We ran r²SCAN on LaIrAl5 (space group P4/mmm) and found that its average volume per atom is 19 Å³/atom. We ran r²SCAN on Ca2RhSbO6 (space group #14) (T = 600 K) and found that its cubic anharmonic force as a percentage of the harmonic force at classical thermal displacements is 22, its percentage share of four-phonon interactions in the scattering of heat-conducting phonons is 18 and its percentage of lattice thermal conductivity from wave-like tunnelling is 22. When Mg3Ag12In (space group #123) is calculated with r²SCAN, the ħω_p (intraband, unscreened) is 7.72 eV, the lowest bare plasma energy over all polarisations is 7.20 eV, the energy of the lowest-lying plasmon is 7.33 eV, the −Re(ε)/Im(ε) at a wavelength of 633 nm is 4.9, the solar energy absorption of an opaque layer is 14 % and the visible light transmittance of a 10 nm film is 51 %. We ran GGA-PBEsol on cubic spinel CdIn2O4 (-2% isotropic strain within the (110) plane) and found that its lowest optical-branch frequency at the BZ center (negative for an imaginary mode) is 75.25 cm⁻¹. We ran r²SCAN on ZrSi2 (space group P6222) and found that its second-order elastic constant C11 is 270 GPa, its second-order elastic constant C12 is 65.9 GPa, its second-order elastic constant C13 is 49.1 GPa, its second-order elastic constant C33 is 361 GPa and its second-order elastic constant C44 is 88.5 GPa. When Cd4Hg2S4TeSe (space group #1) is calculated with HSE, the formation energy is -0.6 eV per atom. When Mg4RhCu (space group #97) is calculated with r²SCAN, the formation energy is -0.3 eV per atom. We ran r²SCAN on Ni6GaSn (space group #187) and found that its average net Bader charge per Ni atom is -0.16 e, its average net Bader charge per Ga atom is 0.42 e and its average net Bader charge per Sn atom is 0.56 e. When the TaNi2Se3 bilayer is calculated with r2SCAN+rVV10 (remark: this method failed a lab check: work of separation), the interlayer separation energy is 0.346 J m-2. When BaGeTeO6 (space group #163) (T = 300 K) is calculated with r²SCAN, the lattice thermal conductivity along the a axis within a single 100 nm grain is 7.2 W/m·K, the lattice contribution to the thermal conductivity along b within one grain of size 100 nm is 7.2 W/m·K and the lattice thermal conductivity along the c axis within a single 100 nm grain is 2.9 W/m·K. We ran r²SCAN on Heusler LaAu2In and found that its La 5d PDOS at E_F (states/eV/La atom) is 0.67, its La 4f PDOS at E_F (states/eV/La atom) is 0.068, its Au 5d PDOS at E_F (states/eV/Au atom) is 0.084, its In 5s PDOS at E_F (states/eV/In atom) is 0.027 and its In 5p PDOS at E_F (states/eV/In atom) is 0.63. When Hf3ZrO8 (space group Amm2) (+2% biaxial strain in the (001) plane) is calculated with TM, the energy relative to the unstrained structure is 15.21 meV per atom and the mean in-plane normal stress in the tension-positive convention is 11.10 GPa. When Ag2Sc2TiS6 (space group #162) is calculated with r2SCAN + SOC (remark: The undoped crystal's own electrons and holes change the coefficient by 10 μV/K or more up to 10¹⁸ per cm³ at 600 K and up to 10¹⁹ at 900 K, and the second set's often at heavier doping and lower temperature too. Those values hang on the gap, and on giving electrons and holes the same relaxation time. r2SCAN usually makes a gap too narrow. HSE06 gives these bands a gap of 1.23 eV), the undoped electrical conductivity over relaxation time along the a axis at 600 K is 0.017 ×10¹⁸ per Ω m s, the undoped electrical conductivity over relaxation time along the a axis at 900 K is 0.29 ×10¹⁸ per Ω m s, the undoped conductivity σ along lattice vector c divided by scattering time τ at 600 K is 0.016 ×10¹⁸ per Ω m s and the undoped conductivity σ along lattice vector c divided by scattering time τ at 900 K is 0.32 ×10¹⁸ per Ω m s. We ran GGA-PBEsol on LiGe2H3O5 (space group P1) and found that its average volume per atom is 13 Å³/atom. When the (010) surface plane of LiLa4CuO8 (space group #65) (terminated by O over O and 2 La, from the bulk band edges) is calculated with HSE, the surface ionization potential (IP) is 5.8 eV. We ran r2SCAN+U on Mn2GeO4 (space group #55) (remark: without LO-TO splitting) and found that its highest Γ-point phonon frequency is 673 cm⁻¹. We ran r²SCAN on amorphous Hf0.37La0.31Al0.25Si0.07O1.72 (remark: a learned potential made the glass) and found that its static dielectric constant ε_0 is 16.3. When BaCaAgF7 (space group #14) is calculated with r²SCAN, the band-gap shift per unit pressure is -7.5 meV/GPa, the calculated bandgap volume deformation potential α_V is 0.37 eV, the calculated V(∂E_g^dir/∂V) is 0.32 eV, the d ln M/d ln V is 0.08 and the bulk modulus (K) is 50.1 GPa. When RbNa2SbSeS3 (space group #8) is calculated with r2SCAN+SOC, the calculated minimum vertical band gap is 2.407 eV. When LaCoN (space group #131) is calculated with r²SCAN, the ⟨V_Bader⟩(La) is 20.4 Å³, the ⟨V_Bader⟩(Co) is 17.3 Å³ and the ⟨V_Bader⟩(N) is 12.2 Å³. We ran r2SCAN+rVV10 on BaPu2Se4 (space group #63) and found that its energy above the convex hull is 21 meV per atom, its cohesive energy of the solid is 4.97 eV per atom, its mass per unit volume is 7.36 g/cm³ and its SOC-corrected formation energy is -2.028 eV per atom. We ran PET-OMAD-S (machine-learned potential) on WIr5 (space group #65) and found that its formation energy is -0.2 eV per atom. When SnSi3Ge6 (space group #8) is calculated with CAM-B3LYP, the lowest optical-branch frequency at the BZ center (negative for an imaginary mode) is 80.04 cm⁻¹. We ran r²SCAN on W2C (space group #162) and found that its rms vibrational amplitude of tungsten in the c direction at 298 K is 0.054 Å, its u_rms of W perpendicular to c at 298 K is 0.056 Å, its rms vibrational amplitude of carbon in the c direction at 298 K is 0.065 Å and its u_rms of C perpendicular to c at 298 K is 0.058 Å.